{"formula": "Pb3Sn3S4Se2", "sg": "P3m1", "case": "uniaxially strained by +2% along [0001]", "xc": "PET-OMat-S (machine-learned potential)", "energy relative to the unstrained cell [meV/atom]": 1.338, "uniaxial stress, positive in tension [GPa]": 0.546}
{"formula": "Ca2Ni6Cu3Ag", "sg": "Imm2", "case": "uniaxially strained by -0.75% along [001]", "xc": "MACE-MPA-0 (machine-learned potential)", "energy relative to the unstrained cell [meV/atom]": 0.335, "uniaxial stress, positive in tension [GPa]": -0.968}
{"formula": "Cs3TlF4", "sg": "R3m", "case": "-2% biaxial strain parallel to (0001)", "xc": "DFT-PBEsol", "energy relative to the unstrained cell [meV/atom]": 2.094, "mean in-plane stress, positive in tension [GPa]": -0.660}
{"formula": "ZrCrSb", "sg": "Pnma", "case": "uniaxial [010] strain of +1.6%, laterally clamped", "xc": "SevenNet-l3i5 (machine-learned potential)", "energy relative to the unstrained cell [meV/atom]": 1.752, "uniaxial stress, positive in tension [GPa]": 1.812}
{"formula": "Yb2Eu2Bi2O", "sg": "I4/mmm", "case": "+1.5% biaxial strain parallel to (001)", "xc": "MACE-MPA-0 (machine-learned potential)", "energy relative to the unstrained cell [meV/atom]": 4.673, "mean in-plane stress, positive in tension [GPa]": 1.729}
{"formula": "Cu2NiSn", "sg": "P4/mmm", "case": "uniaxially strained by -3% along [110]", "xc": "DFT-r2SCAN", "remark": "doubtful", "energy relative to the unstrained cell [meV/atom]": 7.441}
{"formula": "In3Ga2P2Sb3", "sg": "R3m", "case": "+1% uniaxial strain along [0001]", "xc": "DFT (LDA)", "energy relative to the unstrained cell [meV/atom]": 0.862, "uniaxial stress, positive in tension [GPa]": 0.983}
{"formula": "B3PAsSb", "sg": "Cm", "case": "uniaxially strained by +1.6% along [100]", "xc": "DFT-r2SCAN", "energy relative to the unstrained cell [meV/atom]": 3.553, "uniaxial stress, positive in tension [GPa]": 5.010}
{"formula": "ZrVN2", "sg": "P3m1", "case": "+2% equibiaxial strain in (0001), other strain components zero", "xc": "MACE-MPA-0 (machine-learned potential)", "energy relative to the unstrained cell [meV/atom]": 12.83, "mean in-plane stress, positive in tension [GPa]": 9.443}
{"formula": "CdInAlSe3Te", "sg": "P1", "case": "+1.2% uniaxial strain along [100]", "xc": "PET-OMat-S (machine-learned potential)", "energy relative to the unstrained cell [meV/atom]": 0.376, "uniaxial stress, positive in tension [GPa]": 0.326}
{"formula": "HgMg3Se3Te", "sg": "P3m1", "case": "+2.4% biaxial strain in the (11-20) plane", "xc": "PBEsol+D3", "energy relative to the unstrained cell [meV/atom]": 6.075, "mean in-plane stress, positive in tension [GPa]": 1.416}
{"formula": "CdZn4Se2Te3", "sg": "R3m", "case": "uniaxially strained by -2% along [1-100]", "xc": "DFT-r2SCAN", "energy relative to the unstrained cell [meV/atom]": 2.130, "uniaxial stress, positive in tension [GPa]": -1.240}
{"formula": "TaRh2", "sg": "Cmmm", "case": "-0.8% biaxial strain parallel to (001)", "xc": "PET-OMAD-S (machine-learned potential)", "energy relative to the unstrained cell [meV/atom]": 2.280, "mean in-plane stress, positive in tension [GPa]": -3.151}
{"formula": "Cd3Hg2SSe4", "sg": "R3m", "case": "uniaxial [0001] strain of +2%, laterally clamped", "xc": "PET-MAD-S 1.6 (machine-learned potential)", "energy relative to the unstrained cell [meV/atom]": 2.725, "uniaxial stress, positive in tension [GPa]": 1.544}
{"formula": "CoNiV2Sb4", "sg": "P-3m1", "case": "+0.75% biaxial strain parallel to (0001)", "xc": "PET-OMAD-S (machine-learned potential)", "energy relative to the unstrained cell [meV/atom]": 0.936, "mean in-plane stress, positive in tension [GPa]": 1.131}
{"formula": "CaO", "sg": "P63/mmc", "case": "+1.5% biaxial strain in the (0001) plane, other dimensions held", "xc": "r2SCAN+D4", "energy relative to the unstrained cell [meV/atom]": 5.368, "mean in-plane stress, positive in tension [GPa]": 4.078}
{"formula": "scandium orthovanadate (ScVO4)", "sg": "P2/c", "case": "uniaxially strained by -0.8% along [010]", "xc": "DFT-r2SCAN", "energy relative to the unstrained cell [meV/atom]": 0.280, "uniaxial stress, positive in tension [GPa]": -1.068}
{"formula": "KRb5Ag2Br4", "sg": "C2/m", "case": "uniaxially strained by -2.25% along [100]", "xc": "DFT-PBEsol", "energy relative to the unstrained cell [meV/atom]": 0.662, "uniaxial stress, positive in tension [GPa]": -0.223}
{"formula": "Hf3TiTa4Si4", "sg": "Amm2", "case": "uniaxially strained by -1% along [010]", "xc": "PET-OMat-S (machine-learned potential)", "energy relative to the unstrained cell [meV/atom]": 1.769, "uniaxial stress, positive in tension [GPa]": -3.270}
{"formula": "cubic CaSiO3 perovskite", "sg": "Pm-3m", "case": "+4.5% biaxial strain in the (110) plane, other dimensions held", "xc": "CHGNet 0.3.0+D3(BJ) (machine-learned potential)", "energy relative to the unstrained cell [meV/atom]": 54.79, "mean in-plane stress, positive in tension [GPa]": 20.07}
{"formula": "Mg2Ga2S5", "sg": "P-3m1", "case": "+1% biaxial strain parallel to (0001)", "xc": "PET-OMat-S+D3(BJ) (machine-learned potential)", "energy relative to the unstrained cell [meV/atom]": 1.729, "mean in-plane stress, positive in tension [GPa]": 1.367}
{"formula": "SrCaMg4O6", "sg": "C2/m", "case": "+1% biaxial strain parallel to (001)", "xc": "PET-MAD-S 1.6 (machine-learned potential)", "energy relative to the unstrained cell [meV/atom]": 2.041, "mean in-plane stress, positive in tension [GPa]": 2.732}
{"formula": "Ga4Al3N3As4", "sg": "Imm2", "case": "+2% biaxial strain parallel to (010)", "xc": "DFT-PBEsol", "energy relative to the unstrained cell [meV/atom]": 7.475, "mean in-plane stress, positive in tension [GPa]": 3.592}
{"formula": "carborundum (SiC)", "sg": "P42/mnm", "case": "uniaxially strained by -3% along [100]", "xc": "DFT-r2SCAN", "energy relative to the unstrained cell [meV/atom]": 10.50, "uniaxial stress, positive in tension [GPa]": -10.25}
{"formula": "lithium metatantalate (LiTaO3)", "sg": "R-3c", "case": "[0001], [1-100] shear strain component = +2.25%", "xc": "DFT-PBEsol", "energy relative to the unstrained cell [meV/atom]": 1.890, "shear stress [GPa]": 2.539}
{"formula": "TaW3Mo4", "sg": "Pmmm", "case": "-0.75% biaxial strain in the (100) plane", "xc": "DFT-HSE06", "remark": "doubtful", "energy relative to the unstrained cell [meV/atom]": 3.325}
{"formula": "A15 Nb3Ge", "sg": "Pm-3n", "case": "-1.5% uniaxial strain along [110]", "xc": "SevenNet-l3i5 (machine-learned potential)", "energy relative to the unstrained cell [meV/atom]": 2.201, "uniaxial stress, positive in tension [GPa]": -2.716}
{"formula": "PdSn3", "sg": "Cmce", "case": "+3% biaxial strain in the (100) plane, other dimensions held", "xc": "DFT-PBEsol", "remark": "doubtful", "energy relative to the unstrained cell [meV/atom]": 21.64}
{"formula": "CuInSiS4", "sg": "I-4", "case": "+0.5% biaxial strain parallel to (001)", "xc": "vdW-DF-cx", "energy relative to the unstrained cell [meV/atom]": 0.129, "mean in-plane stress, positive in tension [GPa]": 0.192}
{"formula": "BaAg2GeS3Se", "sg": "P21", "case": "-3% biaxial strain in the (100) plane", "xc": "DFT-PBEsol", "energy relative to the unstrained cell [meV/atom]": 8.415, "mean in-plane stress, positive in tension [GPa]": -1.839}
{"formula": "CdSnGeZnO4", "sg": "Pm", "case": "[010], [001] shear strain component = +4.5%", "xc": "optB86b-vdW", "energy relative to the unstrained cell [meV/atom]": 2.379, "shear stress [GPa]": 1.155}
{"formula": "Ag2HgSiS3Te", "sg": "Cm", "case": "+1% biaxial strain parallel to (010)", "xc": "DFT-PBEsol", "energy relative to the unstrained cell [meV/atom]": 1.290, "mean in-plane stress, positive in tension [GPa]": 0.896}